LDA run on cubic Li2PdCd [Fm-3m] finished: conventional cell volume = 222.2 Å³, number of atoms in the cell = 16, volume per atom = 13.89 Å³
revPBE run on hexagonal La2O3 [P-3m1] finished: unit cell volume (Z = 1) = 84.90 Å³
r²SCAN+U run on monoclinic KPb2UCl8 [P2/m] finished: volume of the unit cell = 399.8 Å³, number of atoms in the cell = 12
r²SCANh run on triclinic AgMg23W7TcO48 [P1] finished: cell volume = 816.0 Å³, number of formula units Z = 1
MEAM (force field) run on Mn [Pm-3n] finished: volume of the unit cell (8 atoms) = 101.0 Å³
r²SCAN run on trigonal Ag2Pb3 [P-3m1] finished: unit cell volume = 133.6 Å³, number of atoms in the cell = 5
r²SCAN+rVV10 run on tetragonal Ti2Ni3Ir3 [P4mm] finished: volume of the unit cell (Z = 1) = 102.9 Å³, volume per atom = 12.86 Å³
optB88-vdW run on cubic Sc3SnC [Pm-3m] finished: unit cell volume = 92.86 Å³, number of formula units Z = 1, volume per atom = 18.57 Å³
r²SCAN run on InGaAsSb [Pmm2] finished: unit cell volume = 114.8 Å³, number of formula units Z = 1
MACE-MPA-0+D3(BJ) (machine-learned potential) run on trigonal Al2InGa9Se3S9 [P31m] finished: cell volume (24 atoms) = 558.5 Å³
r²SCAN+U run on rhombohedral CdZrF6 (cadmium hexafluorozirconate) [R-3] finished: cell volume (hexagonal axes, Z = 3) = 417.4 Å³
HSE run on triclinic W8NbMo [P-1] finished: unit cell volume (10 atoms) = 159.4 Å³